DFT results

- NaNbWO6 [R3]: r²SCAN cell volume (hexagonal axes, 27 atoms) 385.0 Å³, volume per atom 14.26 Å³
- trigonal Ta3S4 [P-3m1]: r2SCAN+rVV10 cell volume 118.4 Å³, number of atoms in the cell 7
- tetragonal RbBaTeF [P4/nmm]: HSE06 cell volume 260.6 Å³, number of atoms in the cell 8
- hexagonal ZrPtGe [P63mc]: r²SCAN cell volume (6 atoms) 107.8 Å³, volume per atom 17.97 Å³
- orthorhombic In3AlAsSb3 [Amm2]: GGA-PBEsol cell volume (16 atoms) 504.8 Å³
- tetragonal Tl2SrTe2 [P4/nmm]: optB86b-vdW cell volume 351.4 Å³, number of formula units Z 2
- orthorhombic MgHgBeS3 [Imm2]: HSEsol+SOC cell volume (12 atoms) 240.1 Å³, volume per atom 20.01 Å³
- orthorhombic BaSrFe2Rh2P4 [C222]: HSE06 cell volume 359.3 Å³, number of atoms in the cell 20
- rhombohedral CaCu2Ga [R-3m]: HSE06 cell volume (hexagonal axes, 12 atoms) 234.2 Å³
- monoclinic Pb3Zn3S2Se4 [Cm]: GGA-PBEsol cell volume 666.1 Å³, number of atoms in the cell 24
- tetragonal ZrHfCN [P4/mmm]: MS2 cell volume (Z = 1) 48.48 Å³, volume per atom 12.12 Å³
- triclinic Rb2Si4O9 [P-1]: r²SCAN cell volume 504.3 Å³, number of atoms in the cell 30, volume per atom 16.81 Å³